Compound & Symmetry & Method & Result \\
\hline
Sn3SiGe2C2 & Cmm2 & optB88-vdW & conventional cell volume 335.7 Å³; number of atoms in the cell 16 \\
K2ScNpS4 & P2/m & r2SCAN+rVV10 & unit cell volume 198.9 Å³; number of atoms in the cell 8 \\